{"compound": "AlF₆InMg", "space_group": "P312, trigonal", "system": "electrons", "method": "r²SCAN+SOC", "Seebeck coefficient at 300 K and a carrier concentration of 1e+18 cm⁻³ [μV/K]": -586, "Seebeck coefficient at 300 K and a carrier concentration of 1e+19 cm⁻³ [μV/K]": -389, "Seebeck coefficient at 300 K and a carrier concentration of 1e+20 cm⁻³ [μV/K]": -200, "Seebeck coefficient at 300 K and a carrier concentration of 1e+21 cm⁻³ [μV/K]": -63}